* Au$_{3}$Ti$_{2}$Zn [P$\bar{3}$m1, no. 164]: r2SCAN net spin moment μ$_{S}$ from a spin-orbit calculation 1.49 μB per formula unit
* Bi$_{3}$O$_{14}$Ru$_{4}$Y [R$\bar{3}$m, no. 166]: HSE06 computed lowest direct bandgap 1.07 eV
* Ag3Co(CN)6 [P-31m], (0001) surface, ending in half a plane of Ag over 3 N, from the bulk band edges: r2SCAN surface ionization potential 6.78 eV
* N$_{5}$PY$_{3}$ [I4/mcm, no. 140]: r2SCAN unscreened free-carrier plasma energy ħω_p 2.54 eV, unscreened plasma energy (minimum over polarisation directions) 2.46 eV, lowest plasmon energy 1.35 eV, above-plasmon transparency window width 0.00 eV, solar absorptance at zero transmittance 73 %, luminous transmittance of a 10 nm thick film 87 %